## CaYRu4 (space group F-43m)
r2SCAN meta-GGA results
mean-field transition temperature T_MF: 764 K
Weiss temperature θ_W: 764 K
bandwidth of the spin-wave dispersion: 683 meV